Al2Se2S (I41md) | r²SCAN+rVV10 | conduction-band density-of-states effective mass 0.40 mₑ | effective density of states at the conduction band edge at 300 K 6.4e+18 cm^-3 | CB1–CB2 separation 0.52 eV | effective mass (holes) 0.67 mₑ | effective hole mass for density of states calculations 2.8 mₑ | effective density of states at the valence band edge at 300 K 1.2e+20 cm^-3
In₂LuAlS₆ (R3) | r2SCAN meta-GGA | lowest Γ-point phonon frequency excluding acoustic modes (imaginary reported as negative) 73.45 cm⁻¹ | average high-frequency dielectric constant 7.035 | directionally averaged long-wavelength refractive index 2.652 | birefringence n∥ − n⊥ relative to the optic axis -0.034
V2MoO8 (Cmm2), +2% uniaxial strain along [100], other dimensions held | vdW-DF-cx | computed direct band gap 1.336 eV
MoPdSe4 (P21/c) | mBEEF | E_form -0.17 eV atom⁻¹
film of MgAs₄(100) [P4₁2₁2] on ZnSe(110) [F4̄3m] | r²SCAN+rVV10 with HSE06 band edges | valence band lineup (MgAs₄ measured from ZnSe) 1.03 eV | conduction band lineup (MgAs₄ measured from ZnSe) 0.09 eV
HfSnS2Te2 (P3m1), Cl substituting for Te (site 4 of 4), 1 in 12 | HSE06+D3(BJ) | density of states within about 0.4 eV of the Fermi energy 0.241 states/eV per atom
cubic yttrium sesquioxide, vacancy-vacancy pair (V_{Y}–V_{O}) | HSE06 hybrid DFT | charge-state transition level (-/2-) referenced to the VBM 4.35 eV | charge-state transition level (-/2-) under the CBM 1.31 eV | charge-state transition level (2-/3-) referenced to the VBM 5.41 eV | charge-state transition level (2-/3-) under the CBM 0.25 eV
MgZn₃SSe₃ (P3m1), neutral lithium interstitial (Liᵢ), pure-element reservoirs, 32-atom supercell | r²SCAN+SOC (remark: doubtful: it includes the strain energy of another functional's geometry) | defect formation enthalpy ΔHf 0.88 eV
Mg₃SiO₄F₂ (Pnma) | r2SCAN meta-GGA | single-crystal elastic constant C44 80.4 GPa | single-crystal elastic constant C55 68.4 GPa | single-crystal elastic constant C66 59.9 GPa
NbZnAl (Amm2) | r2SCAN meta-GGA | reflectivity (450 nm) 51 % | reflectivity (550 nm) 56 % | reflectivity (633 nm) 55 % | reflectivity (650 nm) 55 %
TaPd₈ (I4/mmm) | LDA (VWN) | computed Eg 0.00 eV
HfSiO4 (I41/amd), F on O's site next to P on Si's site | r2SCAN meta-GGA | metastable charge-state transition level (2+/+) referenced to the VBM 3.48 eV | metastable charge-state transition level (+/0) referenced to the VBM 2.51 eV | metastable charge-state transition level (0/-) referenced to the VBM 6.01 eV | metastable charge-state transition level (-/2-) referenced to the VBM 4.71 eV | metastable charge-state transition level (2-/3-) referenced to the VBM 5.93 eV | metastable charge-state transition level (3-/4-) referenced to the VBM 4.77 eV